Simulation summary

At the PBEsol level, tetragonal AlAuTa in #129 shows a unit-cell volume of 100.7 Å³ and a number of atoms in the cell of 6.
At the r2SCAN+D3(BJ) level, monoclinic Sb2I2F11 in #5 (remark: doubtful) shows a unit-cell volume (Z = 2) of 516.1 Å³.
According to r2SCAN+rVV10, AgAlGeSe4 in I-4 has a unit-cell volume of 347.5 Å³, a number of atoms in the cell of 14 and a volume per atom of 24.82 Å³.
According to rVV10, rhombohedral Ti3SeS5 in #146 has a unit-cell volume (hexagonal axes, Z = 3) of 542.7 Å³ and a volume per atom of 20.10 Å³.
According to optB86b-vdW, orthorhombic ErSeBr in #59 has a unit-cell volume (Z = 2) of 178.7 Å³.
At the r2SCAN level, cubic HfPd3 in #221 shows a unit-cell volume (4 atoms) of 62.99 Å³.
At the rev-vdW-DF2 level, tetragonal NiSiBr6 in #123 shows a unit-cell volume of 246.0 Å³ and a number of atoms in the cell of 8.
According to PET-MAD-S 1.6+D3(BJ) (machine-learned potential), rhombohedral ordered Cd0.8Zn0.2Te in #160 has a unit-cell volume (hexagonal axes, 30 atoms) of 994.7 Å³ and a volume per atom of 33.16 Å³.
According to SOGGA, trigonal ZrTl2F6 in #164 has a unit-cell volume of 152.9 Å³ and a number of formula units Z of 1.
According to r2SCAN, tetragonal PbLa3N2 in #139 has a unit-cell volume of 297.3 Å³, a number of formula units Z of 2 and a volume per atom of 24.78 Å³.
According to rVV10, SnCdBr2I2 in C2/m (remark: doubtful: it relaxed to a cell whose proportions differ from the given one's by over 8%) has a unit-cell volume (Z = 2) of 427.7 Å³.
According to PET-MAD-S 1.6+D3(BJ) (machine-learned potential), monoclinic CdMgTe2 in #8 has a unit-cell volume of 539.8 Å³ and a number of formula units Z of 4.
According to PBEsol, trigonal Mg3SSeTe in #156 has a unit-cell volume of 162.5 Å³ and a number of atoms in the cell of 6.
According to r2SCAN, orthorhombic Sn5Ni6Ca3 in #71 has a unit-cell volume (Z = 2) of 522.8 Å³.
According to r2SCAN, V9S16 in Pm has a unit-cell volume of 449.7 Å³ and a number of formula units Z of 1.
At the BLYP level, tetragonal Al2MoTi in #123 shows a unit-cell volume (4 atoms) of 65.03 Å³ and a volume per atom of 16.26 Å³.